Calculated properties

[DFT (r2SCAN)] HfFe [No. 221] (remark: metallic, and in good metals electrons carry most of the heat): bulk modulus divided by modulus of rigidity = 1.85, v_l = 4.62 km s⁻¹, shear sound velocity = 2.59 km s⁻¹, average elastic wave velocity v_m = 2.88 km s⁻¹, characteristic Debye temperature Θ = 345 K, minimal lattice thermal conductivity (k_min) = 0.88 W/m-K
[DFT (r2SCAN)] Zr3NiRhAuZn3 [No. 174] (remark: metallic, and in good metals electrons carry most of the heat): bulk modulus divided by modulus of rigidity = 2.78, v_l = 4.82 km s⁻¹, shear sound velocity = 2.38 km s⁻¹, average elastic wave velocity v_m = 2.67 km s⁻¹, characteristic Debye temperature Θ = 310 K, minimal lattice thermal conductivity (k_min) = 0.81 W/m-K
[DFT (r2SCAN)] Ti3InCN [No. 164] (remark: metallic, and in good metals electrons carry most of the heat): bulk modulus divided by modulus of rigidity = 1.41, v_l = 7.37 km s⁻¹, shear sound velocity = 4.45 km s⁻¹, average elastic wave velocity v_m = 4.92 km s⁻¹, characteristic Debye temperature Θ = 622 K, minimal lattice thermal conductivity (k_min) = 1.6 W/m-K
[DFT (r2SCAN)] Ba4Al3Si [No. 25] (remark: metallic, and in good metals electrons carry most of the heat): bulk modulus divided by modulus of rigidity = 1.64, v_l = 3.49 km s⁻¹, shear sound velocity = 2.02 km s⁻¹, average elastic wave velocity v_m = 2.24 km s⁻¹, characteristic Debye temperature Θ = 201 K, minimal lattice thermal conductivity (k_min) = 0.38 W/m-K
[DFT (r2SCAN)] Sc4AlGe7 [No. 119] (remark: metallic, and in good metals electrons carry most of the heat): bulk modulus divided by modulus of rigidity = 1.40, v_l = 5.56 km s⁻¹, shear sound velocity = 3.36 km s⁻¹, average elastic wave velocity v_m = 3.72 km s⁻¹, characteristic Debye temperature Θ = 420 K, minimal lattice thermal conductivity (k_min) = 0.98 W/m-K
[r²SCAN+rVV10] CsK2Ag3Sb2 [No. 166]: bulk modulus divided by modulus of rigidity = 1.79, v_l = 2.84 km s⁻¹, shear sound velocity = 1.61 km s⁻¹, average elastic wave velocity v_m = 1.79 km s⁻¹, characteristic Debye temperature Θ = 168 K, minimal lattice thermal conductivity (k_min) = 0.34 W/m-K
[DFT (r2SCAN)] L11 PtAg [R-3m] (remark: metallic, and in good metals electrons carry most of the heat): bulk modulus divided by modulus of rigidity = 3.10, v_l = 4.07 km s⁻¹, shear sound velocity = 1.93 km s⁻¹, average elastic wave velocity v_m = 2.17 km s⁻¹, characteristic Debye temperature Θ = 257 K, minimal lattice thermal conductivity (k_min) = 0.69 W/m-K
[DFT (r2SCAN)] Nowotny–Juza LiZnN: bulk modulus divided by modulus of rigidity = 1.35, v_l = 7.16 km s⁻¹, shear sound velocity = 4.37 km s⁻¹, average elastic wave velocity v_m = 4.83 km s⁻¹, characteristic Debye temperature Θ = 676 K, minimal lattice thermal conductivity (k_min) = 2.0 W/m-K